Simulation summary

LuIr<sub>2</sub>B<sub>2</sub>N (I4/mmm) by r2SCAN → cell volume 144.9 Å³, number of formula units Z 2